Within r2SCAN+rVV10, I4/mmm TiAl3(101) on I-42m Zr3GeO8(101) is found to have a d_min (film–substrate) of 1.79 Å and an interface dipole potential of 1.83 eV.
the tetragonal PdSe(001)/tetragonal Cu₂ZnGeSe₄(001) interface was studied in r2SCAN+rVV10, where its d_min (film–substrate) equals 2.45 Å.
Within r2SCAN+rVV10, the cubic Au(100)/monoclinic Ba₂ZnO₃(001) interface, lattice match 2 is found to have a d_min (film–substrate) of 2.19 Å and an interface dipole potential of 2.13 eV.
Within r2SCAN+rVV10, the trigonal NiTe₂(0001)/tetragonal CuAlTe₂(110) interface is found to have a d_min (film–substrate) of 2.65 Å and an interface dipole potential of -0.0963 eV.
Within r2SCAN+rVV10, Pm-3m LaCd(100) on P42/nmc ZrO2(001) is found to have a d_min (film–substrate) of 2.27 Å and an interface dipole potential of -1.13 eV.
the tetragonal Fe₂B(001)/tetragonal Ba₃SiO₅(001) interface was studied in r2SCAN+rVV10, where its d_min (film–substrate) equals 1.35 Å and its interface dipole potential equals 4.42 eV.
Within r2SCAN+rVV10, the hexagonal La(0001)/orthorhombic RuSb₂(110) interface is found to have a d_min (film–substrate) of 2.91 Å and an interface dipole potential of -0.91 eV.
Within r2SCAN+rVV10, I4/mcm Mo5Si3(110) on P3121 GeO2(10-11) is found to have a d_min (film–substrate) of 2.20 Å and an interface dipole potential of -0.0802 eV.